DFT results

At the HSE06 level, lithium yttrium manganese selenide (Li$_4$Y$_3$MnSe$_8$) in R-3m shows a computed band gap of 0.00 eV.

According to r²SCAN, barium magnesium hydride (Ba$_2$Mg$_7$H$_{18}$) in P-1 has an electron density of states mass of 1.8 m_e, an effective density of conduction states at 300 K of 6.2e+19 per cm³, a distance to the next conduction band of 0.03 eV, a hole mass of 1.6 m_e, a hole density of states mass of 1.8 m_e and an effective density of valence states at 300 K of 6.1e+19 per cm³.

According to r²SCAN, LiBGeO$_4$ in I-4 has an energy of formation of -2.30 eV per atom.

At the r²SCAN+U level, manganese indium tungsten oxide (MnInWO$_6$) in P4$_2$nm shows an other spins edge below the valence band top of 1.01 eV and an other spins edge above the conduction band bottom of 0.85 eV.

At the r²SCAN level, intermetallic LaY$_5$In$_3$ in P6$_3$/mcm shows a mean Bader basin volume (La) of 28.5 Å³, a mean Bader basin volume (Y) of 20.5 Å³ and a mean Bader basin volume (In) of 43.4 Å³.

According to HSE06, rubidium manganese oxide (Rb$_3$MnO$_4$) in I-42m has a largest spin moment on one atom of 1.798 μB.

According to r²SCAN, intermetallic MgNi$_6$Zn$_6$ in Immm has a field gradient Vzz (Mg) of 0.24 ×10²¹ V/m², a field gradient's asymmetry (Mg) of 0.84, a quadrupole coupling size (Mg) of 1.13 MHz and a highest NQR line (Mg) of 0.307 MHz.

According to r²SCAN + SOC, MgCd2ZnTe4 in I-4 has a undoped conductivity over relaxation time (900 K) of 0.00034 ×10¹⁸ per Ω m s.

According to HSE06, C replacing O (CO) in a-Hf$_{16.67}$Si$_{16.67}$O$_{66.67}$ (mean over sites) (remark: this method failed its lab check; a learned potential made the glass) has an effective correlation energy U (charge +1) of 0.36 eV, an effective correlation energy U (charge 0) of 0.38 eV and an effective correlation energy U (charge -1) of 0.09 eV.

According to r²SCAN, CaRhAs2 in Pnma has a unscreened plasma energy of free electrons of 3.05 eV, a least unscreened plasma energy over polarisations of 1.29 eV, a lowest plasmon of 16.46 eV, a sunlight absorbed by an opaque piece of 53 %, a daylight through a 10 nm film of 26 % and a width of hyperbolic range of 0.02 eV.

At the r²SCAN+rVV10 with HSE06 band edges level, a Cd antisite on the Ag site (CdAg) in Ag$_2$CdSiSe$_4$ in I-42m shows a transition level below conduction band (+1/0) of 0.02 eV.

At the r²SCAN level, the (20-21) surface plane of scandium ruthenium phosphide (ScRu$_6$P$_4$) in P-6m2 (top layer a half-occupied layer of P, then Ru) shows a work function of 4.45 eV.

At the r²SCAN+rVV10 with HSE06 band edges level, a vacancy on the S sublattice (VS) in Cd$_4$TeSe$_2$S in I-42m (in the growth that favours it most) shows a formation energy with Fermi level in mid gap of 1.21 eV.

According to r²SCAN, intermetallic CrFe$_2$Rh$_5$ in Pbam has a nearest neighbours (Cr–Rh) of 2.61 Å and a nearest neighbours (Fe–Rh) of 2.64 Å.

At the r²SCAN+U level, K3V2MoO8 in P-3m1 shows an electrons per atom (filled shells, K 3p) of 6.0, a band centre from the valence band top (filled shells, K 3p) of -12.86 eV, an electrons per atom (filled shells, V 3d) of 3.0, a band centre from the valence band top (filled shells, V 3d) of -4.44 eV, an electrons per atom (filled shells, Mo 4d) of 4.0 and a band centre from the valence band top (filled shells, Mo 4d) of -3.01 eV.

At the r²SCAN level, magnesium scandium niobium nitride (MgSc$_2$Nb$_3$N$_6$) in C2/m shows a colour CIELAB (L*) of 77, a colour CIELAB (a*) of 6, a colour CIELAB (b*) of 11 and a colour CIELAB (C*) of 12.

According to r²SCAN, intermetallic Sc$_8$Ga$_2$Sn in C2/m has an elastic constant (C44) of 44.1 GPa, an elastic constant (C55) of 23.7 GPa, an elastic constant (C66) of 54.4 GPa, an elastic constant (C15) of -7.7 GPa, an elastic constant (C25) of 10.2 GPa and an elastic constant (C35) of -11.2 GPa.

According to HSE06, a vacancy on the Cd sublattice (VCd) in Cd$_4$Te$_3$Se in P-43m (remark: further charges may be stable) has a transition level above valence band (+2/0) of 0.30 eV, a transition level below conduction band (+2/0) of 1.15 eV, a transition level above valence band (0/-2) of 0.60 eV and a transition level below conduction band (0/-2) of 0.84 eV.

At the PET-OMat-S+D3(BJ) (machine-learned potential) level, a Rb$_4$SSe(101) slab in P4/mmm (13.5 Å film) shows a surface energy of 0.24 J/m².

At the r²SCAN+rVV10 level, SrS(100) deposited on Ba$_2$In$_2$O$_5$(100) shows a shortest distance across of 2.29 Å.

According to HSE06 + SOC, n-type conduction in In$_2$Se$_2$S in I4$_1$md has a highest power factor over relaxation time (300 K) of 2.0 ×10¹⁰ W/(m K² s), a highest power factor over relaxation time (600 K) of 5.3 ×10¹⁰ W/(m K² s) and a highest power factor over relaxation time (900 K) of 9.3 ×10¹⁰ W/(m K² s).

According to r²SCAN+rVV10, Na2ThAs2 in P-3m1 has an electron density of states mass of 2.5 m_e, an effective density of conduction states at 300 K of 9.9e+19 per cm³, a distance to the next conduction band of 0.70 eV, a hole mass of 1.0 m_e, a hole density of states mass of 5.5 m_e and an effective density of valence states at 300 K of 3.2e+20 per cm³.

According to r²SCAN, rubidium molybdenum sulfide (RbMoS$_2$) in P2$_1$/m has a net moment of 0.00 μB per atom.

At the r²SCAN+rVV10 with HSE06 band edges level, Im-3m W(110) on C2/m Y2Si2O7(010) (remark: this method failed a lab check: a barrier's change between two metals on one substrate) shows an electron barrier of 2.14 eV and a hole barrier of 4.48 eV.

At the r²SCAN+rVV10 level, Ni replacing Sn (NiSn) in tin titanium oxide (Sn$_2$TiO$_4$) in P4$_2$/mbc (1 in 8) shows a net spin moment of the cell of 2 μB and a largest spin moment on one atom of 1.586 μB.

At the DD-r²SCANH level, sodium indium selenide (NaInSe$_2$) in C2 (on the lattice of NaInS2) shows a computed band gap of 2.69 eV.

According to r²SCAN+U+rVV10, RbTlWBr6 in P-31c has a volume of 36.8 Å³ per atom.

At the M05-2X level, alpha-AgGaO$_2$ in R-3m shows a computed smallest direct gap of 7.339 eV. In the lab, AgGaO2 (β, Pna21) shows a band gap of 2.1 eV.

According to r²SCAN+rVV10, LaSnOTe2 in P4/nmm has a field gradient Vzz (O) of 0.91 ×10²¹ V/m², a field gradient's asymmetry (O) of 0.00, a quadrupole coupling size (O) of 0.564 MHz and a highest NQR line (O) of 0.169 MHz.

According to r²SCAN+rVV10, NaCl(100) deposited on LaCuOS(102) has a work of separation of 0.661 J/m², a shortest distance across of 2.27 Å and an interface dipole of -0.375 eV.

At the r²SCAN level, NaPu₂F₆ in I4/mmm, no. 139 shows a states at Fermi level with spin-orbit coupling of 0.81 per eV per atom.

According to r²SCAN+rVV10, C$_{18}$H$_{12}$ClCu$_2$N$_4$O$_2$ in Ama2 has a shear modulus of 7.5 GPa, a Young's modulus of 20.1 GPa, a Poisson ratio of 0.34, a density of 2.03 g/cm³, a hydrostatic bulk modulus of 14.7 GPa and a universal anisotropy index of 13.